1. La3PtAg (P-1): r2SCAN zz component of the Ag electric-field-gradient tensor in its principal axis system 7.55 ×10²¹ V/m², EFG asymmetry parameter η at the Ag site 0.59
2. AlRbCs₂Cl₆ (Fm3̄m): HSE06 calculated Eg (direct) 6.22 eV, calculated electronic band gap Eg with SOC included 6.20 eV
3. La4ZrN4 (R-3m): r2SCAN+rVV10 spectral extent of optical hyperbolicity 0.00 eV, mean imaginary part of the interband dielectric function from 800 to 2500 nm 23
4. TaSc₂C₂ (C2/c): OFR2 DOS near EF (about ±0.2 eV) 0.380 states/eV per atom
5. CdHgTe₂ (Pmn2₁), Te antisite on the Hg site: DD-RSH-CAM trap level Et − Ev (+1/+2) 0.14 eV, trap depth Ec − Et (+1/+2) 0.85 eV, trap level Et − Ev (0/+1) 0.27 eV, trap depth Ec − Et (0/+1) 0.73 eV
6. SnAlPt₂Sr (P2₁/m): r2SCAN spectral extent of optical hyperbolicity 0.00 eV, mean imaginary part of the interband dielectric function from 800 to 2500 nm 36
7. In₂RhSc₃ (Cmmm): r2SCAN average Bader charge of Sc 1.45 e, average Bader charge of Rh -2.07 e, average Bader charge of In -1.14 e
8. InZnRhLa₂ (P2₁/m): r2SCAN L* 78, CIE 1976 a* coordinate 0.00, b* value 2, C*ab 2
9. Bi3AsS6 (P21/m), (001) surface, ending in S over Bi, from the bulk band edges: HSE06 surface ionization potential 5.69 eV
10. Ga₄La (Imma): r2SCAN spectral extent of optical hyperbolicity 0.00 eV, mean imaginary part of the interband dielectric function from 800 to 2500 nm 67
11. K(F2)2(HF2) (C2/m): r2SCAN energy above the hull (EAH) 27 meV per atom, E_coh 2.27 eV/atom, ρ 2.12 g/cm3
12. B-Ta₂O₅, C in an interstitial position: HSE06 trap level Et − Ev (−2/−1) 4.01 eV, trap depth Ec − Et (−2/−1) 0.70 eV